{"compound": "Y₂Ti₆N", "space_group": "#164", "method": "r²SCAN+SOC", "volume [Å³/atom]": 18.9}
{"compound": "GaRuCrV", "space_group": "#216", "system": "(110)-oriented surface, 8.4-Å-thick slab", "method": "WC", "remark": "doubtful", "density of states within about 0.2 eV of the Fermi level [states/eV per atom]": 0.680, "spin polarisation near the Fermi level [%]": -4.42, "largest spin moment on one atom [μB]": 3.442}
{"compound": "KLiSnS2", "space_group": "C2/m", "system": "at 2 GPa", "method": "PET-MAD-S 1.6+D3(BJ) (machine-learned potential)", "lowest optical phonon at the zone centre (negative if imaginary) [cm⁻¹]": 32.62}
{"compound": "SnHfO₄", "space_group": "#65", "system": "mobile holes (h⁺)", "method": "HSE06 + SOC", "Seebeck coefficient at 600 K (doping 1e+18 per cm³) [μV/K]": 658, "Seebeck coefficient at 600 K (doping 1e+19 per cm³) [μV/K]": 460, "Seebeck coefficient at 600 K (doping 1e+20 per cm³) [μV/K]": 266, "Seebeck coefficient at 600 K (doping 1e+21 per cm³) [μV/K]": 109}
{"compound": "BaP10", "space_group": "Cmc21", "method": "r²SCAN + SOC", "undoped conductivity over relaxation time (a, 900 K) [×10¹⁸ per Ω m s]": 0.0014, "undoped conductivity over relaxation time (b, 900 K) [×10¹⁸ per Ω m s]": 0.0013, "undoped conductivity over relaxation time (c, 900 K) [×10¹⁸ per Ω m s]": 0.0016}
{"compound": "Ag₂Y₃La", "space_group": "#123", "method": "SOGGA", "volume [Å³/atom]": 26.0}
{"compound": "Be₄Te₃Se", "space_group": "#115", "method": "DFT (r2SCAN)", "elastic constant (C11) [GPa]": 131, "elastic constant (C12) [GPa]": 18.8, "elastic constant (C13) [GPa]": 41.2, "elastic constant (C33) [GPa]": 107, "elastic constant (C44) [GPa]": 55.3, "elastic constant (C66) [GPa]": 33.7}
{"compound": "a-ZnO-In₂O₃ (molar ratio 88.3:11.7)", "method": "r²SCAN+rVV10", "remark": "a learned potential made the glass; this method failed its lab check; its conductivities tend to be low", "Allen-Feldman thermal conductivity at 300 K [W/(m K)]": 0.793, "thermal diffusivity at 300 K [mm²/s]": 0.294}
{"compound": "DyFe2Co3", "space_group": "P63mc", "method": "DFT (r2SCAN)", "remark": "4f moments left out", "largest atomic moment [μB]": 3.21, "magnetisation [T]": 1.44, "size of the spin polarisation at Fermi level [%]": 74, "lead of parallel spins over the best other order [meV per magnetic atom]": 222}
{"compound": "SnGaRhRu", "space_group": "#216", "method": "DFT (r2SCAN)", "calculated band gap [eV]": 0.00}
{"compound": "BiAgBa₃O₆", "space_group": "#167", "method": "DFT (r2SCAN)", "calculated band gap [eV]": 1.72}
{"compound": "RhCo₅Hf₆", "space_group": "#12", "method": "DFT (r2SCAN)", "volume [Å³/atom]": 16.0}
{"compound": "Y₅CS₅", "space_group": "#12", "method": "DFT (r2SCAN)", "states at the Fermi level [per eV per atom]": 0.19}
{"compound": "SnNb₄C₂P", "space_group": "#187", "system": "bismuth-for-tin substitution, 1 of 4 replaced", "method": "HISS", "density of states within about 0.4 eV of the Fermi level [states/eV per atom]": 0.351}
{"compound": "CdZnMgO₃", "space_group": "#1", "method": "DFT (PBEsol)", "remark": "doubtful", "static permittivity": 9.3}
{"compound": "Ga₆Fe₆Y", "space_group": "#71", "system": "(011)-oriented surface, outermost layer a half-occupied layer of Fe, subsurface 2 Ga", "method": "DFT (r2SCAN)", "outer atoms move out from slab middle (Fe) [Å]": -0.15}